Calculations on tetragonal CsAs4F13 [I-4, no. 82] with DFT (PBEsol) (remark: doubtful) yield a unit cell volume of 613.1 Å³ and a number of atoms in the cell of 36. With DFT (PBEsol), we obtain for Hf4MoN4 [I4/m] a unit cell volume of 217.8 Å³ and a number of formula units Z of 2. With r²SCAN+U, we obtain for monoclinic LiLa2FeO6 [C2/m, no. 12] a unit cell volume (Z = 2) of 225.4 Å³ and a volume per atom of 11.27 Å³. With r²SCAN+rVV10, we obtain for monoclinic Na3PaSn2Te6 [C2/m, no. 12] a unit cell volume (Z = 2) of 766.3 Å³. With MS2, we obtain for tetragonal ZrPd2Co [P4/mmm, no. 123] a unit cell volume (4 atoms) of 59.65 Å³. With PET-OMAD-S (machine-learned potential), we obtain for tetragonal CoCuAl2 [I4/mmm, no. 139] a unit cell volume (16 atoms) of 191.9 Å³ and a volume per atom of 11.99 Å³. With hybrid DFT (HSE06), we obtain for Li3Nb4O7F [P63mc] a unit cell volume of 306.9 Å³, a number of atoms in the cell of 30 and a volume per atom of 10.23 Å³. With DFT (r2SCAN), we obtain for boron carbide (B13C2) a unit cell volume (hexagonal axes) of 333.4 Å³ and a number of formula units Z of 3.